DFT results

| Compound | Space group | Theory | Result |
|---|---|---|---|
| Nb2Be17 | R-3m | r²SCAN | plasma frequency 4.44 eV; rms Fermi velocity 5.87 ×10⁵ m/s; resistivity times mean free path 15.3 ×10⁻¹⁶ Ω m²; lowest plasma frequency 4.33 eV; highest plasma frequency 4.64 eV; resistivity times mean free path along best axis 14.2 ×10⁻¹⁶ Ω m² |
| orthorhombic ZrAu4Al2 | Pnma | r²SCAN | plasma frequency 3.64 eV; rms Fermi velocity 5.16 ×10⁵ m/s; resistivity times mean free path 20.4 ×10⁻¹⁶ Ω m²; lowest plasma frequency 2.76 eV; highest plasma frequency 4.89 eV; resistivity times mean free path along best axis 12.0 ×10⁻¹⁶ Ω m² |
| tetragonal Sr2Au3Ga4Si | P-4m2 | r²SCAN | plasma frequency 4.87 eV; rms Fermi velocity 6.95 ×10⁵ m/s; resistivity times mean free path 14.9 ×10⁻¹⁶ Ω m²; lowest plasma frequency 3.14 eV; highest plasma frequency 5.54 eV; resistivity times mean free path along best axis 11.8 ×10⁻¹⁶ Ω m² |
| monoclinic Au2InBi | Pm | r²SCAN | plasma frequency 6.83 eV; rms Fermi velocity 10.4 ×10⁵ m/s; resistivity times mean free path 11.7 ×10⁻¹⁶ Ω m²; lowest plasma frequency 6.11 eV; highest plasma frequency 7.35 eV; resistivity times mean free path along best axis 10.7 ×10⁻¹⁶ Ω m² |
| Ca3Pd3Sn8 | C2/m | r²SCAN | plasma frequency 3.10 eV; rms Fermi velocity 4.55 ×10⁵ m/s; resistivity times mean free path 25.3 ×10⁻¹⁶ Ω m²; lowest plasma frequency 2.56 eV; highest plasma frequency 3.80 eV; resistivity times mean free path along best axis 18.6 ×10⁻¹⁶ Ω m² |
| TbPtSi | Pnma | r²SCAN | plasma frequency 4.06 eV; rms Fermi velocity 5.28 ×10⁵ m/s; resistivity times mean free path 16.7 ×10⁻¹⁶ Ω m²; lowest plasma frequency 3.39 eV; highest plasma frequency 5.01 eV; resistivity times mean free path along best axis 10.6 ×10⁻¹⁶ Ω m² |
| La2Ru2Ga3 | P-1 | r²SCAN | plasma frequency 3.09 eV; rms Fermi velocity 3.94 ×10⁵ m/s; resistivity times mean free path 22.5 ×10⁻¹⁶ Ω m²; lowest plasma frequency 2.60 eV; highest plasma frequency 3.56 eV; resistivity times mean free path along best axis 18.0 ×10⁻¹⁶ Ω m² |
| tetragonal HfFeGe | I4/mmm | r²SCAN | plasma frequency 3.85 eV; rms Fermi velocity 4.37 ×10⁵ m/s; resistivity times mean free path 15.5 ×10⁻¹⁶ Ω m²; lowest plasma frequency 3.76 eV; highest plasma frequency 4.03 eV; resistivity times mean free path along best axis 14.7 ×10⁻¹⁶ Ω m² |
| tetragonal La2TiIr3P4 | P-4m2 | r²SCAN | plasma frequency 2.93 eV; rms Fermi velocity 5.12 ×10⁵ m/s; resistivity times mean free path 34.0 ×10⁻¹⁶ Ω m²; lowest plasma frequency 0.58 eV; highest plasma frequency 3.57 eV; resistivity times mean free path along best axis 23.4 ×10⁻¹⁶ Ω m² |
| hexagonal TiMoAs | P-62m | r²SCAN | plasma frequency 2.23 eV; rms Fermi velocity 2.94 ×10⁵ m/s; resistivity times mean free path 31.5 ×10⁻¹⁶ Ω m²; lowest plasma frequency 1.74 eV; highest plasma frequency 2.98 eV; resistivity times mean free path along best axis 17.7 ×10⁻¹⁶ Ω m² |
| tetragonal CeNi2Sn2 | I4/mmm | r²SCAN | plasma frequency 3.61 eV; rms Fermi velocity 3.52 ×10⁵ m/s; resistivity times mean free path 14.9 ×10⁻¹⁶ Ω m²; lowest plasma frequency 3.29 eV; highest plasma frequency 3.76 eV; resistivity times mean free path along best axis 14.1 ×10⁻¹⁶ Ω m² |
| orthorhombic Hf7As2P2 | Imm2 | r²SCAN | plasma frequency 2.72 eV; rms Fermi velocity 3.22 ×10⁵ m/s; resistivity times mean free path 23.5 ×10⁻¹⁶ Ω m²; lowest plasma frequency 2.06 eV; highest plasma frequency 3.31 eV; resistivity times mean free path along best axis 16.2 ×10⁻¹⁶ Ω m² |
| tetragonal TiVCu4Zn2 | P4/mmm | r²SCAN | plasma frequency 2.24 eV; rms Fermi velocity 2.42 ×10⁵ m/s; resistivity times mean free path 25.5 ×10⁻¹⁶ Ω m²; lowest plasma frequency 2.22 eV; highest plasma frequency 2.25 eV; resistivity times mean free path along best axis 25.3 ×10⁻¹⁶ Ω m² |
| Ba2ZnGe2 | C2/m | r²SCAN | plasma frequency 1.50 eV; rms Fermi velocity 2.42 ×10⁵ m/s; resistivity times mean free path 60.8 ×10⁻¹⁶ Ω m²; lowest plasma frequency 1.05 eV; highest plasma frequency 1.85 eV; resistivity times mean free path along best axis 44.7 ×10⁻¹⁶ Ω m² |
| monoclinic Hf3Fe2Ga4 | C2/m | r²SCAN | plasma frequency 2.15 eV; rms Fermi velocity 2.69 ×10⁵ m/s; resistivity times mean free path 31.2 ×10⁻¹⁶ Ω m²; lowest plasma frequency 1.95 eV; highest plasma frequency 2.39 eV; resistivity times mean free path along best axis 26.3 ×10⁻¹⁶ Ω m² |
| cubic Fe9Co7 | Pm-3m | r²SCAN | plasma frequency 6.38 eV; rms Fermi velocity 9.35 ×10⁵ m/s; resistivity times mean free path 12.7 ×10⁻¹⁶ Ω m²; spin polarisation of current 89 % |
| tetragonal Zr4CuZn | P4/mcc | r²SCAN | plasma frequency 2.62 eV; rms Fermi velocity 2.15 ×10⁵ m/s; resistivity times mean free path 17.0 ×10⁻¹⁶ Ω m²; lowest plasma frequency 2.41 eV; highest plasma frequency 2.72 eV; resistivity times mean free path along best axis 15.9 ×10⁻¹⁶ Ω m² |
| orthorhombic Mg2Ru5GaB2 | Pmc2_1 | r²SCAN | plasma frequency 3.52 eV; rms Fermi velocity 3.01 ×10⁵ m/s; resistivity times mean free path 14.8 ×10⁻¹⁶ Ω m²; lowest plasma frequency 1.56 eV; highest plasma frequency 5.63 eV; resistivity times mean free path along best axis 6.53 ×10⁻¹⁶ Ω m² |
| tetragonal Ni2PdPt3 | P4/mmm | r²SCAN | plasma frequency 6.66 eV; rms Fermi velocity 5.24 ×10⁵ m/s; resistivity times mean free path 6.87 ×10⁻¹⁶ Ω m²; lowest plasma frequency 5.73 eV; highest plasma frequency 7.08 eV; resistivity times mean free path along best axis 6.08 ×10⁻¹⁶ Ω m² |
| hexagonal Ni2Cu3Al3 | P-62m | r²SCAN | plasma frequency 5.70 eV; rms Fermi velocity 7.37 ×10⁵ m/s; resistivity times mean free path 11.7 ×10⁻¹⁶ Ω m²; lowest plasma frequency 5.68 eV; highest plasma frequency 5.75 eV; resistivity times mean free path along best axis 9.70 ×10⁻¹⁶ Ω m² |
| orthorhombic ScWMn | Imma | r²SCAN | plasma frequency 2.74 eV; rms Fermi velocity 2.52 ×10⁵ m/s; resistivity times mean free path 18.4 ×10⁻¹⁶ Ω m²; lowest plasma frequency 2.17 eV; highest plasma frequency 3.58 eV; resistivity times mean free path along best axis 12.1 ×10⁻¹⁶ Ω m² |
| cubic Sc2RhZn | Fm-3m | r²SCAN | plasma frequency 5.44 eV; rms Fermi velocity 5.96 ×10⁵ m/s; resistivity times mean free path 10.1 ×10⁻¹⁶ Ω m² |
| rhombohedral Sc8C3OSe4 | R-3m | r²SCAN | plasma frequency 3.23 eV; rms Fermi velocity 4.60 ×10⁵ m/s; resistivity times mean free path 22.8 ×10⁻¹⁶ Ω m²; lowest plasma frequency 2.47 eV; highest plasma frequency 3.54 eV; resistivity times mean free path along best axis 19.3 ×10⁻¹⁶ Ω m² |
| tetragonal Mo5CrGa2 | P-4m2 | r²SCAN | plasma frequency 3.71 eV; rms Fermi velocity 4.13 ×10⁵ m/s; resistivity times mean free path 15.4 ×10⁻¹⁶ Ω m²; lowest plasma frequency 3.56 eV; highest plasma frequency 3.78 eV; resistivity times mean free path along best axis 14.6 ×10⁻¹⁶ Ω m² |